Simulation summary

Crystal; Symmetry; Theory; Result
monoclinic CoSi2Zr2; C2/m; hybrid DFT (HSE06); "cell volume V 314.5 Å³; number of formula units Z 4"
trigonal CaO6SeZr; P312; DFT (r2SCAN); "volume of the conventional unit cell 116.4 Å³; number of formula units Z 1"